We ran r²SCAN+D3(BJ) on WTaSSe3 [No. 12] and found that its cell volume (24 atoms) is 496.5 Å³ and its volume per atom is 20.69 Å³.

We ran r²SCAN+U on SrNiP2O7 [No. 14] and found that its cell volume is 552.2 Å³ and its number of formula units Z is 4.

We ran PET-MAD-S 1.6 (machine-learned potential) on Ta3W2 [I4/mmm] and found that its cell volume (10 atoms) is 170.9 Å³.

We ran DFT (PBEsol) on CaHPO4 [No. 5] and found that its cell volume (Z = 4) is 302.4 Å³.

We ran SevenNet-0 (machine-learned potential) on LiHgBiF6 [No. 143] and found that its cell volume is 116.1 Å³ and its number of atoms in the cell is 9.

We ran r2SCAN meta-GGA on SrF2 [No. 129] and found that its cell volume (6 atoms) is 90.18 Å³.

We ran PET-OMat-S (machine-learned potential) on IrCu [P-6m2] and found that its cell volume (2 atoms) is 26.99 Å³.

When Mn [No. 229] is calculated with DFT-LDA (remark: not the ground state; doubtful), the cell volume is 20.21 Å³ and the number of atoms in the cell is 2.

When LuScTe2BrCl [Pmm2] is calculated with rVV10, the cell volume is 189.2 Å³ and the number of formula units Z is 1.

When XeC2O4F2 [No. 12] is calculated with PET-MAD-S 1.6+D3(BJ) (machine-learned potential), the cell volume (Z = 2) is 301.2 Å³ and the volume per atom is 16.73 Å³.

We ran HSE06 hybrid DFT on Ag4CaSb2 [No. 166] and found that its cell volume (hexagonal axes, 21 atoms) is 475.0 Å³.

We ran r²SCAN+rVV10 on ScGaSb2O6 [No. 146] and found that its cell volume (hexagonal axes) is 459.9 Å³ and its number of formula units Z is 3.

We ran MACE-MPA-0 (machine-learned potential) on Sn5Si10C [No. 156] and found that its cell volume (16 atoms) is 372.6 Å³.

When Ba3SrNb2O9 [No. 194] is calculated with r2SCAN meta-GGA, the cell volume (Z = 2) is 499.2 Å³ and the volume per atom is 16.64 Å³.

When Sr2ThLi2Te5 [No. 12] is calculated with HSE06 hybrid DFT, the cell volume (20 atoms) is 648.9 Å³ and the volume per atom is 32.45 Å³.

We ran r2SCAN meta-GGA on SrHf3S6 [No. 12] and found that its cell volume (Z = 2) is 482.6 Å³.

When PbBrI [No. 160] is calculated with rev-vdW-DF2, the cell volume (hexagonal axes, Z = 3) is 352.1 Å³.

When CuCl2 [No. 15] is calculated with r²SCAN+rVV10, the cell volume is 244.0 Å³ and the number of atoms in the cell is 12.

When SnGeSTe [No. 8] is calculated with MACE-MPA-0 (machine-learned potential), the cell volume is 219.4 Å³, the number of atoms in the cell is 8 and the volume per atom is 27.43 Å³.

We ran PET-OMAD-S+D3(BJ) (machine-learned potential) on cubic GaSb and found that its cell volume is 219.9 Å³ and its number of formula units Z is 4.

We ran HSE06 hybrid DFT on CuGeAsTe [R3m] and found that its cell volume (hexagonal axes) is 295.4 Å³ and its number of atoms in the cell is 12.

We ran HSE06 hybrid DFT on Hf2SiO [No. 194] and found that its cell volume is 116.1 Å³ and its number of formula units Z is 2.

When Ca5Sb2Te3Cl10 [No. 166] is calculated with r²SCAN+rVV10, the cell volume (hexagonal axes, 60 atoms) is 1736 Å³ and the volume per atom is 28.94 Å³.

When HfV2P [No. 63] is calculated with DFT (PBEsol), the cell volume (Z = 4) is 232.5 Å³ and the volume per atom is 14.53 Å³.